MgNi3Rh3P4 (magnesium nickel rhodium phosphide) (P-6m2, hexagonal); r²SCAN; imaginary part of the interband dielectric function at 3 eV: 12; imaginary part of the interband dielectric function at 5 eV: 8.8
Mg2VNi3Sb3 (magnesium vanadium nickel antimonide) (Cc, monoclinic); r²SCAN; V/N: 17.5 Å^3/atom